DFT results

According to DFT (PBEsol), rhombohedral IrCo2Ni2Al5 in R3m has a cell volume (hexagonal axes) of 359.5 Å³ and a number of formula units Z of 3.

According to HSE06 hybrid DFT, orthorhombic Mg4SSe2Te in Aem2 has a cell volume of 861.8 Å³ and a number of atoms in the cell of 32.

According to PET-OMat-S (machine-learned potential), Ca2Ta2O7 in Fd-3m has a cell volume (Z = 8) of 1168 Å³.

According to MACE-MPA-0 (machine-learned potential), rhombohedral SnGeSe3 in R-3 has a cell volume (hexagonal axes) of 790.5 Å³ and a number of formula units Z of 6.

According to DFT (PBE), orthorhombic Pr2Co3Si5 in Ibam has a cell volume of 635.6 Å³ and a number of formula units Z of 4.

According to r2SCAN meta-GGA, CaCuO2 in P4/mmm has a cell volume (4 atoms) of 46.48 Å³ and a volume per atom of 11.62 Å³.

According to LAK, tetragonal Sc3RuAg2 in P4/mmm has a cell volume of 118.7 Å³ and a number of atoms in the cell of 6.

According to r2SCAN meta-GGA, monoclinic SrZnSb3 in C2/m has a cell volume of 1165 Å³ and a number of atoms in the cell of 40.

At the r2SCAN meta-GGA level, orthorhombic PdGeTe in Pmn21 shows a cell volume of 130.9 Å³, a number of atoms in the cell of 6 and a volume per atom of 21.82 Å³.

At the PET-MAD-S 1.6+D3(BJ) (machine-learned potential) level, orthorhombic AuAsF4 in Cmmm shows a cell volume of 192.9 Å³, a number of atoms in the cell of 12 and a volume per atom of 16.08 Å³.

At the r2SCAN+D3(BJ) level, monoclinic Ca5ZnO6 in C2/m shows a cell volume of 309.5 Å³ and a number of formula units Z of 2.

At the r2SCAN meta-GGA level, orthorhombic MoNi3 in Pmmn shows a cell volume of 92.32 Å³ and a number of formula units Z of 2.

At the r2SCAN meta-GGA level, monoclinic Sc4SiSeS2 in P2/m shows a cell volume (8 atoms) of 153.0 Å³.

According to DFT (PBEsol), tetragonal K2CdF2Cl2 in I4/mmm has a cell volume of 356.6 Å³, a number of atoms in the cell of 14 and a volume per atom of 25.47 Å³.

At the MACE-MPA-0+D3(BJ) (machine-learned potential) level, trigonal Ga7AlTe3Se5 in P3m1 shows a cell volume (16 atoms) of 421.6 Å³.

At the r2SCAN meta-GGA level, rhombohedral HgIn4Sb4S in R3m shows a cell volume (hexagonal axes) of 1008 Å³, a number of atoms in the cell of 30 and a volume per atom of 33.60 Å³.

At the r2SCAN meta-GGA level, hexagonal Li2Ba in P6/mmm shows a cell volume of 117.3 Å³, a number of atoms in the cell of 3 and a volume per atom of 39.09 Å³.

At the DFT (PBEsol) level, monoclinic Mg2Zn2Sn3HgTe8 in C2 shows a cell volume of 1151 Å³ and a number of atoms in the cell of 32.

According to DFT (PBEsol), trigonal Ca3MgFe2O9 in P-3m1 has a cell volume (15 atoms) of 159.4 Å³.

According to DFT (PBE), orthorhombic Ni2FeCo in Pmm2 has a cell volume of 44.33 Å³, a number of formula units Z of 1 and a volume per atom of 11.08 Å³.

According to N12, tetragonal NaAuAl2Se4 in I-4 has a cell volume (16 atoms) of 397.7 Å³ and a volume per atom of 24.85 Å³.

According to MACE-MPA-0 (machine-learned potential), tetragonal yttrium disulfide in P42/mnm has a cell volume of 166.5 Å³, a number of atoms in the cell of 6 and a volume per atom of 27.75 Å³.

At the r2SCAN meta-GGA level, Cs2KAuF6 in Fm-3m shows a cell volume of 798.4 Å³ and a number of formula units Z of 4.

According to optB88-vdW, tetragonal LaAgAl2 in P4/nmm has a cell volume of 181.8 Å³, a number of formula units Z of 2 and a volume per atom of 22.72 Å³.